Calculated properties

formula  symmetry  method  result  experiment
SrAc2Bi9  P4/mmm  r2SCAN+rVV10  shear modulus μ 17 GPa; Young's modulus of elasticity 46 GPa  -
CaRhIrSi2  I-4m2  r²SCAN  shear modulus μ 92.6 GPa; Young's modulus of elasticity 228 GPa; Poisson ratio 0.23; crystal density 7.81 g/cm^3; B 139 GPa; universal anisotropic index 0.25  -
TbNi2B2C  I4/mmm  r²SCAN  shear modulus μ 80.9 GPa; Young's modulus of elasticity 213 GPa; Poisson ratio 0.32; crystal density 7.96 g/cm^3; B 195 GPa; universal anisotropic index 0.42  -
ordered Ba0.5Sr0.5AgZn  P-3m1  r²SCAN  shear modulus μ 9.2 GPa; Young's modulus of elasticity 25.5 GPa; Poisson ratio 0.39; crystal density 5.77 g/cm^3; B 34.7 GPa; universal anisotropic index 0.29  -
Y5Ru2  C2/c  r²SCAN  shear modulus μ 27.0 GPa; Young's modulus of elasticity 70.7 GPa; Poisson ratio 0.31; crystal density 5.88 g/cm^3; B 62.0 GPa; universal anisotropic index 0.38  -
Cr2Ni6Pt  C2/m  r²SCAN  shear modulus μ 96.7 GPa; Young's modulus of elasticity 250 GPa; Poisson ratio 0.29; crystal density 10.4 g/cm^3; B 198 GPa; universal anisotropic index 0.92  -
Sc4Rh5Zn  P4/mmm  r²SCAN  shear modulus μ 70.0 GPa; Young's modulus of elasticity 183 GPa; Poisson ratio 0.31; crystal density 7.97 g/cm^3; B 157 GPa; universal anisotropic index 0.05  -
Hf2NbC3  P6_3/mmc  r²SCAN  shear modulus μ 170 GPa; Young's modulus of elasticity 419 GPa  -
Se  C222_1  r2SCAN+rVV10  shear modulus μ 6.3 GPa; Young's modulus of elasticity 16.5 GPa; Poisson ratio 0.30; crystal density 4.49 g/cm^3; B 13.7 GPa; universal anisotropic index 5.1  Se (P3121): bulk modulus 8.3 GPa (298 K); Se (amorphous): Young's modulus 9.86 GPa (ultrasonic sound velocity), Poisson's ratio 0.322 (293 K); Se (gray, P3121): shear modulus 6.46 GPa; Se (hexagonal, P3121): density 4.8 g/cm³ (300 K)
SrPdAu  Imma  r²SCAN  shear modulus μ 33.0 GPa; Young's modulus of elasticity 87.9 GPa; Poisson ratio 0.33; crystal density 10.1 g/cm^3; B 86.8 GPa; universal anisotropic index 0.38  -
MoGa2  Fddd  r²SCAN  shear modulus μ 67 GPa; Young's modulus of elasticity 176 GPa  -
CuMoO3  P-1  r2SCAN+U  shear modulus μ 51 GPa; Young's modulus of elasticity 132 GPa  -
MgNiAl2  Cmcm  r²SCAN  shear modulus μ 50.3 GPa; Young's modulus of elasticity 128 GPa; Poisson ratio 0.27; crystal density 3.66 g/cm^3; B 94.0 GPa; universal anisotropic index 0.57  -
Nb6Fe7 μ phase  -  r²SCAN  shear modulus μ 91 GPa; Young's modulus of elasticity 232 GPa  -
Th(HSO4)2(SO4)  P-1  r²SCAN  shear modulus μ 23.5 GPa; Young's modulus of elasticity 60.0 GPa; Poisson ratio 0.28; crystal density 3.82 g/cm^3; B 40.4 GPa; universal anisotropic index 1.2  -
Sr8Cr7TeO32  P1  r²SCAN  shear modulus μ 28 GPa; Young's modulus of elasticity 73 GPa  -
tetragonal BiCoO3  P4mm  r2SCAN+U  shear modulus μ 39.2 GPa; Young's modulus of elasticity 102 GPa; Poisson ratio 0.31; crystal density 7.95 g/cm^3; B 82.4 GPa; universal anisotropic index 2.0  -
NaLi3CoTeO6  C2  r2SCAN+U  shear modulus μ 57.3 GPa; Young's modulus of elasticity 143 GPa; Poisson ratio 0.25; crystal density 4.55 g/cm^3; B 93.4 GPa; universal anisotropic index 0.70  -
Sc3Ru2PdGa3  P-62m  r²SCAN  shear modulus μ 28.6 GPa; Young's modulus of elasticity 79.8 GPa; Poisson ratio 0.40; crystal density 7.19 g/cm^3; B 127 GPa; universal anisotropic index 1.6  -
MnTh2N3  Immm  r²SCAN  shear modulus μ 111 GPa; Young's modulus of elasticity 281 GPa  -
YBiO4  P2/c  r²SCAN  shear modulus μ 42.6 GPa; Young's modulus of elasticity 116 GPa; Poisson ratio 0.36; crystal density 7.62 g/cm^3; B 124 GPa; universal anisotropic index 3.4  -
CuTaO3  R-3c  r2SCAN+rVV10  shear modulus μ 72 GPa; Young's modulus of elasticity 197 GPa  -
Hg3In2Te6  C2  r²SCAN  shear modulus μ 13 GPa; Young's modulus of elasticity 34 GPa  -
Ni8ZnP2  P-1  r²SCAN  shear modulus μ 56.3 GPa; Young's modulus of elasticity 154 GPa; Poisson ratio 0.37; crystal density 8.25 g/cm^3; B 199 GPa; universal anisotropic index 1.0  -